Calculated properties

| Formula | Symmetry | Theory | Result |
|---|---|---|---|
| MnFeNi10 | C2/m | PBEsol | volume of the conventional unit cell 254.2 Å³; number of formula units Z 2 |
| CaAlSi | P6<sub>3</sub>/mmc | r²SCAN | cell volume 134.1 Å³; number of formula units Z 2 |
| VPt<sub>4</sub> | I4/m | PBEsol | unit-cell volume (10 atoms) 145.3 Å³; volume per atom 14.53 Å³ |
| Al<sub>4</sub>CO<sub>4</sub> | I-4 | r²SCAN | unit cell volume (18 atoms) 210.1 Å³ |
| ordered SnSe<sub>0.25</sub>S<sub>0.75</sub> | Pm-3m | PBEsol | conventional cell volume (8 atoms) 194.3 Å³ |
| high-temperature V<sub>3</sub>O<sub>5</sub> | C2/c | PET-OMat-S (machine-learned potential) | conventional cell volume (Z = 4) 347.2 Å³; volume per atom 10.85 Å³ |
| LiN<sub>2</sub> | I4/mmm | PBE | conventional cell volume (Z = 2) 63.72 Å³ |
| Ni<sub>10</sub>AlGaAs<sub>2</sub> | I4/mmm | BEEF-vdW | unit-cell volume 349.0 Å³; number of atoms in the cell 28 |